Calculated properties

We ran DFT-r2SCAN on the Mn-Pt-Al compound MnPtAl (space group P63/mmc) and found that its density is 10.30 g/cm³, its energy above competing phases is -14 meV/atom, its cohesive energy is 5.00 eV/atom and its states at Fermi level is 0.31 per eV per atom. We ran DFT-r2SCAN on the cobalt boride Co6B (space group Pbcm) and found that its density is 8.71 g/cm³, its energy above competing phases is 67 meV/atom, its cohesive energy is 4.95 eV/atom and its states at Fermi level is 0.74 per eV per atom. When antiperovskite Mg3NAs (space group Pm-3m) is calculated with DFT-HSE06, the density is 3.632 g/cm³, the mean distance to the nearest neighbour is 2.273 Å, the lattice constant a is 4.198 Å and the mean distance from the As site to its 12 nearest neighbours is 2.969 Å. We ran DFT-r2SCAN on TiRu2 (space group P-1) and found that its density is 9.78 g/cm³, its energy above competing phases is 46 meV/atom, its cohesive energy is 6.27 eV/atom and its states at Fermi level is 0.46 per eV per atom. Measurements on V3O5 (P2/c) find a density of 4.73 g/cm³. When the vanadium oxide V3O5 (space group Cc) is calculated with r²SCAN+U, the density is 4.69 g/cm³ and the energy above competing phases is -9 meV/atom. We ran DFT-HSE06 on Cd6MgSe3Te4 (space group R3m) and found that its density is 5.318 g/cm³, its mean distance to the nearest neighbour is 2.715 Å, its lattice constant a is 4.504 Å, its lattice constant c is 77.09 Å and its mean distance from the Mg site to its 4 nearest neighbours is 2.725 Å. When Al2GeTe (space group I-42d) is calculated with DFT-r2SCAN, the density is 3.94 g/cm³, the energy above competing phases is -5 meV/atom and the cohesive energy is 3.60 eV/atom. We ran DFT-r2SCAN on the titanium oxide Ti5O (space group C2/c) and found that its density is 4.75 g/cm³, its energy above competing phases is 12 meV/atom, its cohesive energy is 5.38 eV/atom and its states at Fermi level is 0.63 per eV per atom. When the La-Tm compound La3Tm (space group P63/mmc) is calculated with DFT-r2SCAN, the density is 6.67 g/cm³ and the states at Fermi level is 1.57 per eV per atom. We ran DFT-r2SCAN on Ba3MoS6 (space group P1) and found that its density is 4.08 g/cm³, its energy above competing phases is 60 meV/atom and its cohesive energy is 4.65 eV/atom. When the Ta-Fe-Al compound Ta6FeAl2 (space group P-62m) is calculated with DFT-r2SCAN, the density is 13.24 g/cm³, the mean distance to the nearest neighbour is 2.620 Å, the lattice constant a is 7.328 Å, the lattice constant c is 3.223 Å and the mean distance from the Ta site to its first shell of neighbours is 2.900 Å. We ran r²SCAN+rVV10 on a-TiO2-Bi2O3-SiO2 (molar ratio 88.5:4.2:7.3) (remark: a learned potential made the glass) and found that its density is 4.25 g/cm³. We ran DFT-r2SCAN on ordered In0.25Ga0.25Al0.5Sb (space group Cm) and found that its density is 4.916 g/cm³, its mean distance to the nearest neighbour is 2.680 Å, its lattice constant a is 14.66 Å, its lattice constant b is 4.425 Å, its lattice constant c is 7.673 Å and its β of the conventional cell is 99.99 °. When the lanthanum molybdenum oxide La3MoO6 (space group R-3) is calculated with DFT-r2SCAN (remark: not the ground state), the density is 6.205 g/cm³, the mean distance to the nearest neighbour is 2.221 Å, the lattice constant a is 10.15 Å, the lattice constant c is 10.94 Å and the mean distance from La to its 6 nearest neighbours is 2.437 Å. We ran DFT-r2SCAN on the tin arsenide Sn5As6 (space group P-3m1) and found that its density is 6.00 g/cm³, its energy above competing phases is 40 meV/atom, its cohesive energy is 3.08 eV/atom and its states at Fermi level is 0.14 per eV per atom. When TiVGeSi3 (space group P3112) is calculated with DFT-r2SCAN, the density is 5.18 g/cm³, the energy above competing phases is 90 meV/atom, the cohesive energy is 4.95 eV/atom and the states at Fermi level is 0.28 per eV per atom.